First-principles data

1. Ag3Ga4 in Amm2: PBE unit cell volume (Z = 2) 258.5 Å³
2. BaMg2LaMn in P4/mmm: r2SCAN (remark: doubtful) unit-cell volume (5 atoms) 160.4 Å³
3. MgHg7SSe7 in P3m1: PBEsol (remark: doubtful: two programs disagree under PBEsol) cell volume V 449.2 Å³, number of formula units Z 1
4. YAl2Si2 in P-3m1: r2SCAN unit cell volume (Z = 1) 99.85 Å³
5. Mg2Ir3Zn6 in C2/m: r2SCAN unit cell volume 312.8 Å³, number of atoms in the cell 22, volume per atom 14.22 Å³
6. SrTi3O4 in Ccc2: r2SCAN+U unit cell volume 418.6 Å³, number of formula units Z 4
7. Na2GaPuBr6 in R3: r2SCAN+U unit-cell volume (hexagonal axes, 30 atoms) 987.9 Å³
8. CrMoB in P4/nbm: r2SCAN volume of the conventional unit cell 257.4 Å³, number of atoms in the cell 24
9. cubic perovskite BaNbO3: r2SCAN+rVV10 unit cell volume 68.35 Å³, number of atoms in the cell 5
10. SO2 in Pmc21: HSE06+D3(BJ) volume of the conventional unit cell 328.2 Å³, number of atoms in the cell 24
11. C3H9ClSi in P21/m: r2SCAN+D3(BJ) unit-cell volume (Z = 2) 303.6 Å³, volume per atom 10.84 Å³
12. Y2Sc2InN5 in C2/m: PBE volume of the conventional unit cell 264.9 Å³, number of atoms in the cell 20
13. Cd4ZnSe5 in I-4m2: r2SCAN volume of the unit cell 551.6 Å³, number of formula units Z 2
14. chalcostibite CuSbS2: rev-vdW-DF2 cell volume V (16 atoms) 332.2 Å³
15. Ag2CdSiSTe3 in P1: PET-OMAD-S (machine-learned potential) cell volume V 449.9 Å³, number of formula units Z 2
16. ZrO(ClO2)2 in C2: r2SCAN unit cell volume 275.8 Å³, number of formula units Z 2
17. GeH3BrClF in Pnma: r2SCAN+rVV10 volume of the unit cell 534.6 Å³, number of formula units Z 4, volume per atom 19.09 Å³
18. ZnCd3S4 in Cm: PBEsol cell volume V 370.8 Å³, number of formula units Z 2
19. CrNi5Cu2 in I4/mmm: PBEsol unit-cell volume 170.6 Å³, number of formula units Z 2
20. SnIrBr5 in C2/m: r2SCAN unit cell volume 968.0 Å³, number of formula units Z 4
21. Cs2PdBrCl3 in Amm2: r2SCAN+rVV10 unit cell volume 517.6 Å³, number of atoms in the cell 14
22. UTaC2 in P63/mmc: r2SCAN unit cell volume (8 atoms) 102.1 Å³
23. CsCl-type GdRh: vdW-DF-cx volume of the unit cell (2 atoms) 39.72 Å³, volume per atom 19.86 Å³
24. Hf3S in Cmcm: r2SCAN volume of the conventional unit cell 301.3 Å³, number of formula units Z 4
25. wurtzite CdO: r2SCAN volume of the conventional unit cell (4 atoms) 65.75 Å³
26. CaSb4 in P21/c: HSE06 cell volume V (Z = 2) 363.9 Å³, volume per atom 36.39 Å³
27. Y6NiPdAg4 in C2/m: MACE-MPA-0 (machine-learned potential) cell volume V (24 atoms) 556.1 Å³
28. Al3NSb2 in P3m1: PET-OMAD-S (machine-learned potential) unit-cell volume 131.6 Å³, number of atoms in the cell 6
29. MnCo5Pt4 in C2: r2SCAN unit-cell volume 528.0 Å³, number of atoms in the cell 40
30. RbFeIrAs2 in I-4m2: HSE06 (remark: doubtful) unit cell volume (Z = 2) 224.0 Å³, volume per atom 22.40 Å³
31. TaNbW2 in C2/m: PET-OMat-S (machine-learned potential) unit-cell volume 136.6 Å³, number of formula units Z 2
32. Ba3AlP3 in Cmce: r2SCAN+rVV10 unit cell volume 1694 Å³, number of atoms in the cell 56, volume per atom 30.25 Å³